* Cl6HgRbY (No. 163): r2SCAN+rVV10 average volume of rubidium atoms by Bader partitioning 29.2 Å3, average volume of yttrium atoms by Bader partitioning 14.0 Å3, average volume of mercury atoms by Bader partitioning 19.8 Å3, average volume of chlorine atoms by Bader partitioning 35.0 Å3
* Cu2Ag5Zn4 (C2/m): DFT (r2SCAN) average volume of copper atoms by Bader partitioning 12.8 Å3, average volume of silver atoms by Bader partitioning 17.1 Å3, average volume of zinc atoms by Bader partitioning 13.5 Å3
* La4ScAg5 (P4/mmm): DFT (r2SCAN) average volume of lanthanum atoms by Bader partitioning 24.8 Å3, average volume of scandium atoms by Bader partitioning 13.1 Å3, average volume of silver atoms by Bader partitioning 29.6 Å3
* LaTe6Tl3Y2 (No. 12): r2SCAN+rVV10 average volume of thallium atoms by Bader partitioning 32.3 Å3, average volume of lanthanum atoms by Bader partitioning 23.5 Å3, average volume of yttrium atoms by Bader partitioning 16.8 Å3, average volume of tellurium atoms by Bader partitioning 44.7 Å3
* CaGaIn (No. 187): DFT (r2SCAN) average volume of calcium atoms by Bader partitioning 14.7 Å3, average volume of indium atoms by Bader partitioning 31.0 Å3, average volume of gallium atoms by Bader partitioning 26.2 Å3
* FeH5Zr2 (No. 130): DFT (r2SCAN) average volume of zirconium atoms by Bader partitioning 13.5 Å3, average volume of iron atoms by Bader partitioning 13.1 Å3, average volume of hydrogen atoms by Bader partitioning 5.5 Å3
* CaIn2LaPd4 (No. 187): DFT (r2SCAN) average volume of calcium atoms by Bader partitioning 13.6 Å3, average volume of lanthanum atoms by Bader partitioning 21.8 Å3, average volume of palladium atoms by Bader partitioning 23.0 Å3, average volume of indium atoms by Bader partitioning 21.9 Å3
* C5H5N5O2 (No. 2): r2SCAN+rVV10 average volume of carbon atoms by Bader partitioning 8.3 Å3, average volume of hydrogen atoms by Bader partitioning 5.7 Å3, average volume of oxygen atoms by Bader partitioning 16.1 Å3, average volume of nitrogen atoms by Bader partitioning 12.6 Å3
* AlGa2La (No. 40): DFT (r2SCAN) average volume of lanthanum atoms by Bader partitioning 23.6 Å3, average volume of gallium atoms by Bader partitioning 22.3 Å3, average volume of aluminum atoms by Bader partitioning 19.2 Å3
* Br6CrKTl2 (No. 148): r2SCAN+U+rVV10 average volume of potassium atoms by Bader partitioning 21.0 Å3, average volume of thallium atoms by Bader partitioning 34.6 Å3, average volume of chromium atoms by Bader partitioning 10.1 Å3, average volume of bromine atoms by Bader partitioning 36.7 Å3
* CrRuV2 (No. 225): DFT (r2SCAN) average volume of vanadium atoms by Bader partitioning 10.1 Å3, average volume of chromium atoms by Bader partitioning 12.6 Å3, average volume of ruthenium atoms by Bader partitioning 19.6 Å3
* Ga4MgRh5 (No. 123): DFT (r2SCAN) average volume of magnesium atoms by Bader partitioning 5.1 Å3, average volume of rhodium atoms by Bader partitioning 17.8 Å3, average volume of gallium atoms by Bader partitioning 10.8 Å3
* La5N2Pt2 (No. 46): r2SCAN+rVV10 average volume of lanthanum atoms by Bader partitioning 23.8 Å3, average volume of platinum atoms by Bader partitioning 37.4 Å3, average volume of nitrogen atoms by Bader partitioning 17.1 Å3
* PtSn3Y (No. 65): DFT (r2SCAN) average volume of yttrium atoms by Bader partitioning 18.3 Å3, average volume of platinum atoms by Bader partitioning 26.7 Å3, average volume of tin atoms by Bader partitioning 26.4 Å3
* lanthanum fluoride selenide (LaSeF) (No. 62): r2SCAN+rVV10 average volume of lanthanum atoms by Bader partitioning 20.6 Å3, average volume of selenium atoms by Bader partitioning 39.9 Å3, average volume of fluorine atoms by Bader partitioning 14.8 Å3
* LaZn9Zr2 (No. 166): DFT (r2SCAN) average volume of lanthanum atoms by Bader partitioning 21.9 Å3, average volume of zirconium atoms by Bader partitioning 17.1 Å3, average volume of zinc atoms by Bader partitioning 16.5 Å3